At the r2SCAN+rVV10 level, monoclinic BaCa2LaTe4 (P2/m) shows an elastic constant (C44) of 36.0 GPa, an elastic constant (C55) of 35.5 GPa, an elastic constant (C66) of 26.2 GPa, an elastic constant (C15) of -14.0 GPa, an elastic constant (C25) of 14.7 GPa and an elastic constant (C35) of 0.3 GPa.
At the DFT (r2SCAN) level, triclinic Ag9Ge2O8(NO3) (P1) shows a bulk modulus of 72 GPa.
According to r2SCAN+U, monoclinic Y2NiRhO6 (P21/c) has a mean on site force constant (Y) of 190 N/m, a mean on site force constant (Ni) of 209 N/m, a mean on site force constant (Rh) of 529 N/m and a mean on site force constant (O) of 183 N/m.
At the DFT (r2SCAN) level, orthorhombic LaLuS3 (Pnma) shows a lattice thermal conductivity along a at 300 K by the Boltzmann equation in r2SCAN of 2.38 W/(m K), a lattice thermal conductivity along b at 300 K by the Boltzmann equation in r2SCAN of 1.60 W/(m K), a lattice thermal conductivity along c at 300 K by the Boltzmann equation in r2SCAN of 1.78 W/(m K), a free path beyond which half of the heat is carried at 300 K by the Boltzmann equation in r2SCAN of 28.2 nm, a mean lattice thermal conductivity with one isotope of each element at 300 K by the Boltzmann equation in r2SCAN of 1.92 W/(m K) and a share of the heat-carrying phonons' scattering that is by four-phonon collisions at 300 K by the Boltzmann equation in r2SCAN of 15.1 %.
According to DFT (r2SCAN), trigonal TiTaCr (P3m1) has a density of 10.00 g/cm³, an energy above competing phases of 84 meV/atom, a cohesive energy of 5.30 eV/atom and a states at Fermi level of 0.93 per eV per atom.
According to SevenNet-0 (machine-learned potential), a substitutional Bi impurity at the Sn site in tetragonal RhSn2 (I4/mcm) (1 in 16) has a substitution energy of 0.41 eV.
According to DFT (r2SCAN), AlSiO3(OH) phase Egg (at 600 K) has a lattice thermal conductivity of 7.7 W/(m K), an isotopically pure lattice thermal conductivity of 7.7 W/(m K), a lattice thermal conductivity in 100 nm grains of 6.7 W/(m K), a lattice thermal diffusivity of 1.8 mm²/s, an isochoric heat capacity of 4.29 MJ/(m³ K) and a heat capacity weighted anharmonic linewidth percent of frequency of 2.6.
According to r2SCAN+rVV10, rhombohedral Pb2AcUS6 (R3) has a mean Bader basin volume (Pb) of 25.9 Å³, a mean Bader basin volume (Ac) of 25.5 Å³, a mean Bader basin volume (U) of 18.8 Å³ and a mean Bader basin volume (S) of 31.8 Å³.
At the DFT (r2SCAN) level, hexagonal LaMgTl (P-62m) (remark: metallic, and in good metals electrons carry most of the heat) shows a bulk over shear modulus of 1.46, a longitudinal sound speed of 3.70 km/s, a transverse sound speed of 2.21 km/s, a mean sound speed of 2.45 km/s, a Debye temperature of 238 K and a minimum lattice thermal conductivity of 0.48 W/(m K).
At the DFT (r2SCAN) level, the 189Os Mössbauer spectrum of tetragonal Ba2SrOsO6 (I4/m) shows an isomer shift against a source of ¹⁸⁹Ir (Os) of -1.08 mm/s.
According to r2SCAN+rVV10, monoclinic La6P2TeSe3 (C2/m) has a bulk modulus of 72 GPa.
According to r2SCAN+rVV10, cubic GaAs(100) with a tetragonal InGaP2(001) [zincblende (100)] overlayer, lattice match 2 has a work of separation of 2.38 J/m², a shortest distance across of 2.37 Å and an interface dipole of -0.378 eV.
At the DFT (r2SCAN) level, YAg2ScS4 (P2/m) (remark: elastically unstable) shows an elastic constant (C44) of -1.8 GPa, an elastic constant (C55) of 5.6 GPa, an elastic constant (C66) of 40.3 GPa, an elastic constant (C15) of 4.9 GPa, an elastic constant (C25) of 2.8 GPa and an elastic constant (C35) of 6.9 GPa.
At the DFT (LDA) level, CaSn3 (Pm-3m) shows a density of 6.62 g/cm³, an energy above competing phases of -50 meV/atom and a states at Fermi level of 0.24 per eV per atom. In experiments on it, the density is 5.989 g/cm³ (298 K).
At the hybrid DFT (HSE06) level, the (100) face of monoclinic Gd3CI3 (P21/m) (2 I termination above Gd, from the bulk band edges) shows a surface electron affinity of 2.96 eV.
According to DFT (r2SCAN), the (110) face of orthorhombic CaGa (Cmcm) (Ca termination above Ga) has a work function of 2.47 eV.
According to DFT (r2SCAN), tetragonal Ta3Mn4Ga (P4/mmm) has a mean Bader basin volume (Ta) of 15.3 Å³, a mean Bader basin volume (Mn) of 13.6 Å³ and a mean Bader basin volume (Ga) of 16.1 Å³.
According to rev-vdW-DF2, IrB (Cmcm) (+1.5% biaxial strain in the (010) plane) has a density of states within about 0.2 eV of the Fermi level of 0.111 states/eV per atom.
According to hybrid DFT (HSE06), orthorhombic NH3SO3 (Pbca) has a calculated least direct gap of 7.74 eV and a calculated band gap with spin-orbit coupling of 7.74 eV.
At the DFT (r2SCAN) level, trigonal Y2Pt3RhAl2 (P3m1) shows a resistivity at 300 K of 21.1 μΩ cm.
At the hybrid DFT (HSE06) level, orthorhombic La2ScSn2 (Immm) shows a volume of 30.6 Å³ per atom.
At the DFT (LDA) level, a neutral Te-site vacancy (site 3 of 4) in monoclinic SnGe5Te6 (Pm) (24-atom cell, from the pure elements) shows a formation energy of 1.95 eV.
According to DFT (r2SCAN), orthorhombic Y4ZnGe3 (Pmm2) has a nearest neighbours (Zn–Ge) of 2.58 Å, a nearest neighbours (Ge–Ge) of 2.70 Å and a nearest neighbours (Y–Ge) of 2.96 Å.
According to r2SCAN+D3, Ge–Sb–Se–S glass (26 at.% Ge, 6 at.% Sb, 34 at.% Se and 34 at.% S) (remark: a learned potential made the glass) has a formation energy of -0.221 eV/atom.
According to DFT (r2SCAN), monoclinic Ti2VTe4 (Cm) has a log moment slope with log volume of 0.79 and a hydrostatic bulk modulus of 50.2 GPa.
At the r2SCAN+U level, CaBiFe2O6 (I4mm) shows a net magnetic moment of 0.00 μB per atom.
At the r2SCAN+rVV10 level, TaTeOx glass (Ta:Te = 20:80) (remark: a learned potential made the glass) shows a Cahill-Pohl minimum thermal conductivity at 300 K of 0.60 W/(m K), a Cahill-Pohl minimum thermal conductivity at high temperature of 0.63 W/(m K), a longitudinal speed of sound of 3.26 km/s and a transverse speed of sound of 1.87 km/s.
According to PET-OMat-S+D3(BJ) (machine-learned potential), tetragonal Be4ZnTe5 (I-4m2) (remark: without LO-TO splitting) has a highest zone-center phonon frequency of 535 cm⁻¹.
According to hybrid DFT (HSE06), rhombohedral HgMg3S3Te (R3m) has a mean electron effective mass of 0.18 electron masses.
At the mBEEF level, tetragonal La2CoPdC (P4/mmm) shows a calculated band gap of 0.00 eV.
At the DFT (r2SCAN) level, hexagonal Sc3GaO (P63/mmc) shows a quadrupole coupling size (Ga) of 3.49 MHz, a highest NQR line (Ga) of 1.74 MHz, a field gradient Vzz (O) of -3.12 ×10²¹ V/m², a field gradient's asymmetry (O) of 0.00, a quadrupole coupling size (O) of 1.93 MHz and a highest NQR line (O) of 0.579 MHz.
According to HSE06+SOC, holes in SrAs (P-62m) has a highest power factor over relaxation time (with a coefficient of at least 100 microvolt per K, 300 K) of 3.1 ×10¹⁰ W/(m K² s) and a highest power factor over relaxation time (with a coefficient of at least 100 microvolt per K, 600 K) of 13 ×10¹⁰ W/(m K² s).